Calculated properties

formula, space group, case, method, remark, result
NaScGe2O6, C2/c, at 600 K, DFT-r2SCAN, -, phonon frequency at 50% of cumulative κ_lat (grain size 100 nm) 73 1/cm; phonon frequency at 90% of cumulative κ_lat (grain size 100 nm) 400 1/cm
Zr2TaPd9, P4/mmm, -, DFT-r2SCAN, -, "unscreened plasma frequency 2.49 eV; r.m.s. Fermi speed 2.47 ×10⁵ m/s; bulk resistivity × electron mean free path 21.7 ×10⁻¹⁶ Ω m²; minimum plasma energy ħω_p 2.12 eV; ωp,max 2.65 eV; figure of merit ρλ along the optimal transport axis 19.4 ×10⁻¹⁶ Ω m²"
Ta2CTeS, P3m1, -, r2SCAN+rVV10, -, modulus of rigidity 52.0 GPa; Young's modulus (Y) 127 GPa; Poisson ratio (ν) 0.22; density 10.1 g/cm³; K 62.2 GPa; universal elastic anisotropy (AU) 3.5
Ba3Bi4O12, "Im-3m, #229", -, DFT-r2SCAN, -, modulus of rigidity 74 GPa; Young's modulus (Y) 185 GPa
Nb2FeRh9, P4/mmm, -, DFT-r2SCAN, -, Vzz(Nb) -0.37 ×10²¹ V/m²; Nb quadrupolar asymmetry parameter ηQ 0.00; Nb quadrupolar coupling constant CQ (absolute value) 2.89 MHz; highest zero-field quadrupole resonance frequency of the Nb nuclei 0.482 MHz; Vzz(Fe) 0.52 ×10²¹ V/m²; Fe quadrupolar asymmetry parameter ηQ 0.00
Te2S3, P3221, -, DFT-r2SCAN, -, density 3.85 g/cm³; energy above the convex hull of competing phases 44 meV per atom; cohesive energy 2.64 eV/atom
Mg2PN3, "Cmc21, #36", "(100) biaxial strain, ε = -2.4%", DFT-HSE06, doubtful, conduction-band effective mass 0.42 m0
Y4InTe2, "Cmcm, #63", -, r2SCAN+rVV10, -, unscreened intraband plasma energy 2.05 eV; minimum Drude plasma frequency over polarization directions 1.48 eV; ħω of the lowest plasmon 13.78 eV; solar absorptivity of the opaque material 54 %; visible light transmittance of a 10 nm film 39 %; bandwidth of hyperbolic dispersion 0.00 eV
CoPd3Zn4, "P4/mmm, #123", -, DFT-r2SCAN, -, Vzz(Co) -0.76 ×10²¹ V/m²; Co quadrupolar asymmetry parameter ηQ 0.00; Co quadrupolar coupling constant CQ (absolute value) 7.71 MHz; highest zero-field quadrupole resonance frequency of the Co nuclei 1.65 MHz
Ba(AsF6)2, P1, "interstitial H, in the growth that favours it most", r2SCAN+rVV10 with HSE06 band edges, -, "formation energy (charge +1, Fermi level at VBM) -3.41 eV; formation energy (charge 0, Fermi level at VBM) 1.76 eV; formation energy (charge -1, Fermi level at VBM) 6.76 eV"
half-Heusler MnCoTe, -, uniaxial [111] strain of +3%, TPSS, -, DOS near EF (about ±0.2 eV) 0.447 states/eV per atom; ⟨vF⟩ 4.351 10⁵ m/s; spin polarisation of the electronic states near the Fermi level 99.56 %; largest atomic spin magnetic moment 3.608 μB
CaGaO(BO3), "Ccc2, #37", at T = 600 K, DFT-r2SCAN, -, percentage ratio of third-order to harmonic forces under classical thermal sampling 20; percentage of the inverse lifetime of heat-carrying phonons due to four-phonon collisions 25; percentage contribution of tunneling to thermal conductivity 34
C15H16O2S2, P-1, -, r2SCAN+rVV10, -, mean atoms-in-molecules (AIM) basin volume for C 9.7 Å³; mean atoms-in-molecules (AIM) basin volume for H 6.5 Å³; mean atoms-in-molecules (AIM) basin volume for O 14.3 Å³; mean atoms-in-molecules (AIM) basin volume for S 25.6 Å³
InSn, "I41md, #109", -, DFT-r2SCAN, -, formation energy 0.10 eV/atom
Co3B7O13Br, "Cc, #9", -, DFT-r2SCAN, -, computed band gap 1.92 eV
LaZrAu2Ga2, "P-6m2, #187", -, DFT-r2SCAN, -, "unscreened plasma frequency 3.38 eV; r.m.s. Fermi speed 3.89 ×10⁵ m/s; bulk resistivity × electron mean free path 19.3 ×10⁻¹⁶ Ω m²; minimum plasma energy ħω_p 3.17 eV; ωp,max 3.48 eV; figure of merit ρλ along the optimal transport axis 14.9 ×10⁻¹⁶ Ω m²"